Simulation summary

ErAs on GaP(110) by r2SCAN -> interface energy E_int -0.26 J/m^2
YAs on AlN(000-1) by r2SCAN -> interface energy E_int 1.67 J/m^2
Ba deposited on GaSb(110) by r2SCAN -> interface energy E_int -2.33 J/m^2
YRh₅ deposited on Ge(110) by r2SCAN -> interface energy E_int -1.35 J/m^2
TiNi deposited on InGaAs₂(001) by r2SCAN -> interface energy E_int 0.24 J/m^2
TiGa₃ deposited on Si(111) by r2SCAN -> interface energy E_int 1.07 J/m^2
CrB on diamond(001) by r2SCAN -> interface energy E_int 4.77 J/m^2
Er₃Si₅ deposited on Si(111), with Te segregation by r2SCAN -> interface energy E_int 0.73 J/m^2
Ti₂AlC deposited on InGaAs₂(001) by r2SCAN -> interface energy E_int -0.0378 J/m^2
PdIn deposited on ZnTe(110) by r2SCAN -> interface energy E_int 0.879 J/m^2
GdSi deposited on GaAs(110) by r2SCAN -> interface energy E_int -0.65 J/m^2
MgY deposited on ZnO(10-10) by r2SCAN -> interface energy E_int -4.22 J/m^2
Zr5Ge3 on Ge(111) by r2SCAN -> interface energy E_int 0.84 J/m^2
La₅Si₃ deposited on Si(111), with Ti segregation by r2SCAN -> interface energy E_int -0.02 J/m^2
Hf on GaAs(001) by r2SCAN -> interface energy E_int -0.646 J/m^2
NiAs deposited on diamond(001) by r2SCAN -> interface energy E_int 3.66 J/m^2
PtSn4 on Ga2AsP(110) by r2SCAN -> interface energy E_int 0.67 J/m^2
Pd deposited on β-Ga₂O₃(001) by r2SCAN -> interface energy E_int 1.77 J/m^2
Lu deposited on AlAs(110) by r2SCAN -> interface energy E_int -1.61 J/m^2
NiSb deposited on GaSb(110) by r2SCAN -> interface energy E_int 0.67 J/m^2
Cu–W bimetal interface by r2SCAN -> interfacial energy γ 1.34 J/m^2, W_sep 3.78 J/m^2
LaPt5 on AlP(110) by r2SCAN -> interface energy E_int 0.48 J/m^2
V deposited on Ga₂AsP(110) by r2SCAN -> interface energy E_int 0.32 J/m^2
Hf₅Ge₃ deposited on Si(001) by r2SCAN -> interface energy E_int 0.656 J/m^2